crystal, space group, functional, 300 K resistivity of 8-nm-wide square nanowires calculated with the r²SCAN functional [uOhm cm]
VOs3BeB7, P63mc, r2SCAN, 10.8
Hf5 Mo9 N5, P4/mmm, r2SCAN, 28.2